First-principles data

| formula | space group | theory | formation energy [eV/atom] | lab value |
|---|---|---|---|---|
| WO<sub>2</sub>Br<sub>2</sub> (tungsten(VI) dioxydibromide) | P4/mmm | r²SCAN | -1.62 | WO2Br2 (phase not stated): formation enthalpy = -170.3 kcal/mol (298 K) |